| formula | space group | method | remark | result |
|---|---|---|---|---|
| VTiP | P-62m | PBEsol | - | volume of the unit cell 118.5 Å³; number of formula units Z 3 |
| Ca2IrZn6 | P-3m1 | PBEsol | - | conventional cell volume (Z = 1) 155.4 Å³ |
| Zr4Cu3 | I4/mmm | r²SCAN | - | unit-cell volume 255.1 Å³; number of formula units Z 2; volume per atom 18.22 Å³ |
| kagome metal Bi5Ti3Cs | - | B3LYP | - | conventional cell volume 306.2 Å³; number of atoms in the cell 9 |
| CsCl-type CdSe | - | r2SCAN+rVV10 | - | conventional cell volume (2 atoms) 43.24 Å³ |
| CoAl5 | R-3c | MACE-MPA-0 (machine-learned potential) | - | volume of the conventional unit cell (hexagonal axes, Z = 6) 520.2 Å³ |
| PbCdAsSb | I212121 | PET-MAD-S 1.6 (machine-learned potential) | - | volume of the conventional unit cell (Z = 4) 528.7 Å³ |
| Al | I41/amd | PBEsol | - | unit cell volume (4 atoms) 75.08 Å³ |
| Ag2Li | Fd-3m | r²SCAN | - | cell volume V 463.0 Å³; number of atoms in the cell 24 |
| NiCO3 | R-3c | CHGNet 0.3.0 (machine-learned potential) | not the ground state | unit cell volume (hexagonal axes) 283.3 Å³; number of atoms in the cell 30 |
| Ga2Rh4FeMg | P4/mmm | r²SCAN | - | conventional cell volume (Z = 1) 108.9 Å³ |
| Nb | Pm-3n | HSE06 | - | unit-cell volume (8 atoms) 147.1 Å³ |
| BiIn | F-43m | PET-MAD-S 1.6 (machine-learned potential) | - | volume of the unit cell 307.2 Å³; number of formula units Z 4; volume per atom 38.41 Å³ |
| Zn2Cu2Ge3I12 | C2/m | r2SCAN+rVV10 | - | volume of the unit cell 1289 Å³; number of formula units Z 2; volume per atom 33.92 Å³ |
| ScSiTe3 | P-31m | r2SCAN+rVV10 | - | volume of the conventional unit cell 307.4 Å³; number of atoms in the cell 10; volume per atom 30.74 Å³ |
| CaSrPCl | P4/mmm | r²SCAN | - | unit cell volume 108.7 Å³; number of atoms in the cell 4; volume per atom 27.17 Å³ |